Computed values

According to r2SCAN+rVV10 with HSE06 band edges, a F-on-Se substitution in ordered GeSe0.5S0.5 in Pmc2_1, no. 26 has a full width at half maximum of the emission band at 300 K for hole capture at charge -1 of 0.30 eV. According to r2SCAN+rVV10 with HSE06 band edges, an O-on-Cl antisite defect in SrSn2Cl6·5H2O in C2/c, no. 15 (crystallographic site 8f, atomic coordinates (0.14, 0.17, 0.96)) has an emission linewidth at 300 K for electron capture by the 0 charge state of 0.72 eV. According to r2SCAN with HSE06 band edges, Ge on P's site in Zn7P10 in Fdd2 (site 16b at 0.05 0.37 0.6) has an emission linewidth at 300 K for electron capture by the 0 charge state of 0.25 eV. At the r2SCAN with HSE06 band edges level, an Al-on-Hf substitution in CeHf3O8 in P1, no. 1 (1a position with (x, y, z) = (0.48, 0.51, 0.95)) shows an emission linewidth at 300 K for electron capture by the 0 charge state of 0.57 eV.